First-principles data

Calculations on CaMgSe4Sr2 [No. 10] (at 600 K) with r2SCAN+rVV10 yield a third- to second-order force ratio F_3/F_2 in percent at classical thermal displacements of 26, a percentage share of four-phonon interactions in the scattering of heat-conducting phonons of 22 and a tunnelling contribution as a percentage of thermal conductivity of 22.

Calculations on electron carriers in S-FAP [No. 176] with r2SCAN + SOC yield an absolute Seebeck coefficient S(T = 900 K) at doping level N = 1e+18 cm⁻³ of -544 μV/K, an absolute Seebeck coefficient S(T = 900 K) at doping level N = 1e+19 cm⁻³ of -348 μV/K and an absolute Seebeck coefficient S(T = 900 K) at doping level N = 1e+20 cm⁻³ of -165 μV/K.

Calculations on hydrogen in an interstitial position (H_i) in Ca6O8Sn [No. 225] (in the growth that favours it most) with r2SCAN with HSE06 band edges yield a defect formation enthalpy with the Fermi energy at midgap of 0.37 eV.

Calculations on AgIn3S8Sn2 [No. 160] with r²SCAN yield a nearest-neighbour bond length d(Ag–S) of 2.52 Å, a nearest-neighbour bond length d(Sn–S) of 2.55 Å and a nearest-neighbour bond length d(In–S) of 2.63 Å.

Calculations on CrO3V [No. 1] with r2SCAN+U yield a mean atomic volume of 9.9 Å³/atom.

Calculations on CoIrNi2 [No. 10] with r²SCAN yield an ε″ (interband, 3 eV) of 16 and an ε″ (interband, 5 eV) of 5.3.

With HSE06, we obtain for Ca2O6SrTe [No. 148] a calculated min. direct gap of 5.64 eV, a calculated electronic band gap E_g with SOC included of 5.22 eV and a calculated smallest same-k valence-to-conduction gap with SOC of 5.64 eV.

Calculations on interstitial Si in Zn4Te3Se [P-43m] with r2SCAN+rVV10 yield a binding energy for single-Si insertion of -3.22 eV, a change in cell volume induced by one extra silicon atom of 30.9 Å^3 and a change in the cell's net magnetic moment due to a single silicon interstitial of 0.00 μB.

With r²SCAN, we obtain for C2Cr5 [No. 15] a mean atomic volume of 9.7 Å³/atom.

With HSE06 + SOC, we obtain for positive charge carriers (holes) in Ge2MgO6Sr [No. 15] (remark: The holes are so heavy that they may hop rather than move in bands, which the calculation assumes) an absolute Seebeck coefficient S(T = 900 K) at doping level N = 1e+18 cm⁻³ of 848 μV/K, an absolute Seebeck coefficient S(T = 900 K) at doping level N = 1e+19 cm⁻³ of 650 μV/K, an absolute Seebeck coefficient S(T = 900 K) at doping level N = 1e+20 cm⁻³ of 452 μV/K and an absolute Seebeck coefficient S(T = 900 K) at doping level N = 1e+21 cm⁻³ of 253 μV/K.

With SCAN+rVV10, we obtain for a (10-10)-oriented film of barium monoxide (about 8 Å thick, with Pb for the outermost Ba) an ionisation energy of 4.72 eV.

With r²SCAN, we obtain for AgTe2Y [No. 122] a mass density of 5.053 g cm⁻³, an average distance from each atom to its closest neighbor of 2.862 Å, an a of 6.595 Å, a c of 13.66 Å and a ⟨d_NN⟩ (Y site, 4-fold coordination) of 2.951 Å. As measured, AgTe2Y (trigonal, CuScS2 type, P3m1) has a density of 6.6 g/cm³ (X-ray).

With r²SCAN, we obtain for Au3Cu2Zn4 [No. 71] a Bader volume averaged over Cu sites of 11.7 Å^3, a Bader volume averaged over Au sites of 19.8 Å^3 and a Bader volume averaged over Zn sites of 12.9 Å^3.

With r2SCAN+rVV10, we obtain for AgGe3Te4 [Pm] an Ag 4d projected DOS at the Fermi level (states/eV per Ag atom) of 0.12, a Ge 4s projected DOS at the Fermi level (states/eV per Ge atom) of 0.16, a Ge 4p projected DOS at the Fermi level (states/eV per Ge atom) of 0.11, a Te 5s projected DOS at the Fermi level (states/eV per Te atom) of 0.012 and a Te 5p projected DOS at the Fermi level (states/eV per Te atom) of 0.42.

Calculations on Ba2Cd(HPO4)2(H2PO4)2 [P21/c] with r²SCAN yield an elastic stiffness constant C46 of -3.5 GPa.

Calculations on the 119Sn nuclear gamma resonance (NGR) spectrum of AsLaRh2Sn [No. 129] with r²SCAN yield a Sn isomer shift δ (vs. CaSnO3 or SnO2) of 1.69 mm/s, a quadrupole splitting (QS) at the Sn site of 0.31 mm/s, an EFG tensor eigenvalue V_zz for Sn of -3.69 ×10²¹ V/m² and a η_Q(Sn) of 0.00.